Computed values

Within r²SCAN, Fe3 Ga1 Ni6 (space group P21/m) is found to have a volume of the unit cell of 224.0 Å³ and a number of atoms in the cell of 20. Li1 Mg1 O16 Sn2 Ta3 W1 (space group P1) was studied in r²SCAN, where its volume of the unit cell equals 274.3 Å³, its number of atoms in the cell equals 24 and its volume per atom equals 11.43 Å³. Al2 As1 Ga2 P3 (space group Amm2) was studied in DFT-LDA, where its volume of the unit cell (16 atoms) equals 327.1 Å³. Sr8Ca8Y7Ru8O45(BO3) (space group P1) was studied in r²SCAN, where its volume of the unit cell equals 1053 Å³ and its number of formula units Z equals 1. ZnInGaO4 (space group Cm) was studied in r²SCAN, where its volume of the unit cell (42 atoms) equals 492.2 Å³ and its volume per atom equals 11.72 Å³. As3 Ga4 Sb1 (space group Pmm2) was studied in GGA-PBE, where its volume of the unit cell equals 203.3 Å³ and its number of formula units Z equals 1. Within PET-MAD-S 1.6 (machine-learned potential), Hg2Sn2STe3 (space group Pmmm) is found to have a volume of the unit cell of 227.4 Å³, a number of formula units Z of 1 and a volume per atom of 28.43 Å³. Within r²SCAN, Ca1 Ge2 Pt1 (space group Cmcm) is found to have a volume of the unit cell (16 atoms) of 325.9 Å³. CuAu-type NiPt was studied in GGA-PBEsol, where its volume of the unit cell equals 25.65 Å³ and its number of formula units Z equals 1. Ga2PAs (space group P3m1) was studied in GGA-PBEsol, where its volume of the unit cell equals 85.30 Å³ and its number of formula units Z equals 1. Within r²SCAN, Fe2 Nb1 Ni1 O6 (space group R3) is found to have a volume of the unit cell (hexagonal axes, Z = 3) of 314.7 Å³. Within r2SCAN+rVV10, Fr4 O4 Os1 (space group I4/m) is found to have a volume of the unit cell (18 atoms) of 459.4 Å³. B6 Na1 Si1 (space group Cmce) was studied in r2SCAN+rVV10, where its volume of the unit cell equals 595.2 Å³ and its number of formula units Z equals 8. Cr1 V1 W1 (space group Fmm2) was studied in HSE, where its volume of the unit cell equals 159.6 Å³, its number of atoms in the cell equals 12 and its volume per atom equals 13.30 Å³. Within r²SCAN, Ba2 S5 Zr2 (space group P4/mmm) is found to have a volume of the unit cell of 232.8 Å³ and a number of formula units Z of 1. open-framework silicon (Si24) was studied in EDIP (force field), where its volume of the unit cell (24 atoms) equals 536.0 Å³. BiVO4 (space group C2/m) was studied in HSE, where its volume of the unit cell equals 790.6 Å³ and its number of atoms in the cell equals 48. Fr1 H1 O1 (space group Cmc21) was studied in PBEsol+SOC, where its volume of the unit cell equals 223.4 Å³ and its number of atoms in the cell equals 12. Within r²SCAN, Ti4AgAl5 (space group P4/mmm) is found to have a volume of the unit cell of 160.9 Å³ and a number of atoms in the cell of 10. Within r²SCAN, Cu1 Ir1 O4 (space group Cmmm) is found to have a volume of the unit cell (12 atoms) of 122.6 Å³. Within r²SCAN, As1 Ni1 Pd1 (space group P-62m) is found to have a volume of the unit cell (9 atoms) of 124.0 Å³. Mg4Bi3 (space group P63/mmc) was studied in GGA-PBE, where its volume of the unit cell equals 402.6 Å³ and its number of formula units Z equals 2. Within r²SCAN, C1 F1 N2 Sc1 (space group P2/m) is found to have a volume of the unit cell of 70.65 Å³ and a number of atoms in the cell of 5. Al5 Ni1 (space group R-3c) was studied in GGA-PBEsol, where its volume of the unit cell (hexagonal axes, Z = 6) equals 529.8 Å³.